Computed values

At the DFT (r2SCAN) level, Hf2ON2 in P21/m shows an electric field gradient (EFG) Vzz at oxygen nuclei of 1.11 ×10²¹ V/m², an asymmetry parameter of the electric field gradient at O of 0.27, an absolute value of the nuclear quadrupole coupling constant of oxygen of 0.690 MHz and an O NQR frequency ν_NQR (highest line) of 0.204 MHz.
At the DFT (r2SCAN) level, LaRuIr2Al4 in R-3m (remark: metallic, and in good metals electrons carry most of the heat) shows a ratio of bulk modulus to shear modulus of 1.84, a vl of 5.08 km s⁻¹, a transverse sound velocity of 2.85 km s⁻¹, a Debye sound velocity vD of 3.17 km s⁻¹, a θD of 365 K and a minimum phonon thermal conductivity of 0.89 W/(m K).